DFT results

| formula | symmetry | method | result |
|---|---|---|---|
| SnGeSi₂O₈ | P1, No. 1 | MACE-MPA-0+D3(BJ) (machine-learned potential) | conventional cell volume 183.4 Å³; number of formula units Z 1 |
| β-TiBa₂O₄ | - | DFT-PBEsol | unit cell volume 485.0 Å³; number of formula units Z 4 |
| In₇AgSi₄F₂₄ | P4̄3m, No. 215 | PBE0 | unit cell volume (Z = 1) 618.5 Å³ |
| Ga₂OF₂ | C2/c, No. 15 | r²SCAN+rVV10 | unit-cell volume (Z = 4) 307.0 Å³ |
| Pu4BiSb3 | Pm-3m | BEEF-vdW | unit cell volume 259.8 Å³; number of atoms in the cell 8; volume per atom 32.47 Å³ |
| TaSiC₂ | R3m, No. 160 | SCAN+rVV10 | unit-cell volume (hexagonal axes) 145.6 Å³; number of atoms in the cell 12; volume per atom 12.13 Å³ |
| BiLa₄SbSe₂ | P2/m, No. 10 | DFT-PBEsol | conventional cell volume (8 atoms) 246.2 Å³; volume per atom 30.77 Å³ |
| NaAcC₂N₄ | I422, No. 97 | DFT-r2SCAN | unit-cell volume (Z = 2) 219.4 Å³ |
| sphalerite-type CdTe | - | DFT-PBEsol | unit cell volume 273.7 Å³; number of formula units Z 4 |
| ordered PbS₀.₁₂₅Se₀.₈₇₅ | P6̄m2, No. 187 | DFT-PBEsol | cell volume 549.9 Å³; number of atoms in the cell 16 |
| YAuOS | R-3m | SevenNet-l3i5 (machine-learned potential) | unit-cell volume (hexagonal axes) 430.1 Å³; number of formula units Z 6 |
| FeLa₁₆O₁₆Se₃S₈ | Cm, No. 8 | DFT-r2SCAN | unit cell volume 1821 Å³; number of formula units Z 2; volume per atom 20.69 Å³ |
| AlGa₂PSb₂ | Imm2, No. 44 | PET-OMat-S (machine-learned potential) | unit cell volume (Z = 2) 319.0 Å³ |
| Ga₃AlZn₄Y₂ | C222, No. 21 | DFT-r2SCAN | unit cell volume 358.7 Å³; number of formula units Z 2 |
| L12 Al₃Sc | - | PET-OMat-S (machine-learned potential) | cell volume (4 atoms) 69.18 Å³ |
| RhLa₂O₄ | Cmce, No. 64 | DFT-r2SCAN | unit-cell volume 408.8 Å³; number of atoms in the cell 28 |
| rhombohedral NaAsF6 | R-3 | DFT-r2SCAN | volume of the conventional unit cell (hexagonal axes) 326.2 Å³; number of atoms in the cell 24 |
| BiAgS | Pnma, No. 62 | PET-MAD-S 1.6 (machine-learned potential) | unit cell volume 337.8 Å³; number of atoms in the cell 12 |
| monoclinic Bi₂Pd | - | r²SCAN+rVV10 | unit cell volume (12 atoms) 301.3 Å³ |
| ZnN₂ | C2/m, No. 12 | DFT-r2SCAN | volume of the conventional unit cell 83.83 Å³; number of atoms in the cell 6 |
| Hg₂SO₄ | P2/c, No. 13 | optB88-vdW | volume of the conventional unit cell 240.8 Å³; number of atoms in the cell 14 |
| Li₃Ca₃SbPAs | P6̄, No. 174 | DFT-PBEsol | conventional cell volume 191.1 Å³; number of atoms in the cell 9 |
| CuPt-ordered Ga₂PAs | R3m, No. 160 | DFT-PBEsol | unit-cell volume (hexagonal axes) 256.4 Å³; number of formula units Z 3 |
| MoTaN₂ | P6̄m2, No. 187 | DFT-PBEsol | unit cell volume (Z = 2) 81.53 Å³ |